| compound | space group | case | functional | remark | net magnetic moment μ [μ_B/atom] |
|---|---|---|---|---|---|
| tin(IV) selenide | No. 43 | - | DFT (r2SCAN) | - | 0.00 |
| CoNiSi2 | No. 31 | - | DFT (r2SCAN) | the magnetic order is undecided | 0.04 |
| GdCuO3 | R-3c | - | hybrid DFT (HSE06) | - | 0.00 |
| CoNb2O6 | Pbcn | - | revPBE | - | 0.33 |
| Mg4OSe3 | No. 31 | - | DFT (r2SCAN) | - | 0.00 |
| TcH3C2O2Cl2 | No. 2 | - | r2SCAN+rVV10 | - | 0.00 |
| PbMn2Cl6(11-20) | No. 162 | film 12.9 angstroms in thickness | EV93 | - | 1.11 |
| Y2MoO2 | No. 139 | - | hybrid DFT (HSE06) | - | 0.80 |
| Hf2Mn3Ga | No. 166 | - | DFT (r2SCAN) | - | 0.00 |
| CoVSe3 | Ama2 | - | r2SCAN+rVV10 | - | 0.00 |
| Na4CrRh3S8 | R-3m | - | DFT (r2SCAN) | - | 0.00 |
| Th3P4-type Nd3Te4 | - | - | MS2 | 4f moments left out | 0.00 |